Simulation summary

Calculations on cubic TaMnFeSn (space group F-43m) with PET-OMat-S (machine-learned potential) yield a lowest zone-center optical phonon frequency (negative if imaginary) of 153.8 cm-1.
With GFN1-xTB (tight binding), we obtain for SiGe (space group C2/m) (at 2 GPa) a lowest zone-center optical phonon frequency (negative if imaginary) of 59.85 cm-1.
With PET-OMat-S (machine-learned potential), we obtain for rhombohedral KRhF6 (space group R-3) (at p = 5 GPa) a lowest zone-center optical phonon frequency (negative if imaginary) of 97.84 cm-1.
With rVV10, we obtain for OsO4 (space group I-42m) a lowest zone-center optical phonon frequency (negative if imaginary) of 100.7 cm-1.
Calculations on tetragonal Pd3Zn (space group I4/mmm) with GGA-PBEsol yield a lowest zone-center optical phonon frequency (negative if imaginary) of 134.6 cm-1.
With HSE06 hybrid DFT, we obtain for Zr4InGeN2 (space group P-6m2) a lowest zone-center optical phonon frequency (negative if imaginary) of 73.20 cm-1.
With DFT-LDA, we obtain for BaZn2Al (space group R-3m) a lowest zone-center optical phonon frequency (negative if imaginary) of 86.39 cm-1.
Calculations on trigonal SnGeSi4 (space group P3m1) (-1.6% [0001] uniaxial strain) with GGA-PBEsol yield a lowest zone-center optical phonon frequency (negative if imaginary) of 38.07 cm-1.
Calculations on tetragonal MoRh3Ga2 (space group P4/mmm) with GGA-PBEsol yield a lowest zone-center optical phonon frequency (negative if imaginary) of 88.99 cm-1.
With r2SCAN meta-GGA, we obtain for tetragonal MgTi2W (space group P4/mmm) a lowest zone-center optical phonon frequency (negative if imaginary) of 159.9 cm-1.
With r2SCAN meta-GGA, we obtain for tetragonal Au2CuPS4 (space group I-4) a lowest zone-center optical phonon frequency (negative if imaginary) of -31.64 cm-1.
Calculations on monoclinic Ba2AuIn3 (space group Cm) (at p = 8 GPa) with PET-OMat-S (machine-learned potential) yield a lowest zone-center optical phonon frequency (negative if imaginary) of 56.15 cm-1.
With rVV10, we obtain for triclinic SnPbCl2I2 (space group P-1) a lowest zone-center optical phonon frequency (negative if imaginary) of 25.94 cm-1.
Calculations on Zn2PbSiSbP3 (space group P1) with GGA-PBEsol yield a lowest zone-center optical phonon frequency (negative if imaginary) of 61.08 cm-1.
With PET-OMAD-S (machine-learned potential), we obtain for tetragonal Sc3ZnGa2 (space group P4/mmm) a lowest zone-center optical phonon frequency (negative if imaginary) of 109.3 cm-1.
With PET-MAD-S 1.6 (machine-learned potential), we obtain for MoP2 (space group Fd-3m) a lowest zone-center optical phonon frequency (negative if imaginary) of -65.17 cm-1.
Calculations on monoclinic Ti2SSe3 (space group Pm) (+1.5% [100] uniaxial strain) with r²SCAN+D3(BJ) yield a lowest zone-center optical phonon frequency (negative if imaginary) of -56.58 cm-1.
Calculations on orthorhombic BaCaZr2O6 (space group Amm2) with MACE-MPA-0 (machine-learned potential) yield a lowest zone-center optical phonon frequency (negative if imaginary) of -93.05 cm-1.
Calculations on scheelite-type CaMoO4 (space group I41/a) with GGA-PBEsol yield a lowest zone-center optical phonon frequency (negative if imaginary) of 104.7 cm-1, a direction-averaged optical dielectric constant of 4.079, an isotropically averaged refractive index n(λ → ∞) of 2.020 and a birefringence (ne − no) of 0.012. In the lab, it shows a refractive index of 1.974 (powellite, tetragonal, at 589 nm) and a size of the birefringence of 0.011 (powellite, at 589 nm).
Calculations on tetragonal ZrTiSi (space group I4/mmm) with HISS yield a lowest zone-center optical phonon frequency (negative if imaginary) of 149.1 cm-1.
With HSE06 hybrid DFT, we obtain for ScPtGa (space group P-6m2) a lowest zone-center optical phonon frequency (negative if imaginary) of 105.6 cm-1.
With r²SCAN+D3(BJ), we obtain for rhombohedral MgSnBr6 (space group R-3) ((0001)-plane biaxial strain: -3%) a lowest zone-center optical phonon frequency (negative if imaginary) of 55.75 cm-1, a direction-averaged optical dielectric constant of 4.644 and an isotropically averaged refractive index n(λ → ∞) of 2.155.
Calculations on monoclinic Ca2Ti2SnSiO10 (space group C2) ((010)-plane biaxial strain: +0.75%) with PET-OMAD-S (machine-learned potential) yield a lowest zone-center optical phonon frequency (negative if imaginary) of -150.4 cm-1.
With r2SCAN meta-GGA, we obtain for rhombohedral In3Al4P7 (space group R3m) a lowest zone-center optical phonon frequency (negative if imaginary) of 39.00 cm-1, an average lattice thermal conductivity at 300 K of 32.90 W/(m·K), a lattice thermal conductivity perpendicular to the c axis at 300 K of 40.29 W/(m·K), a κL,c(300 K) of 18.13 W/(m·K) and a direction-averaged lattice contribution to the thermal conductivity at 300 K with every element isotopically pure of 33.01 W/(m·K).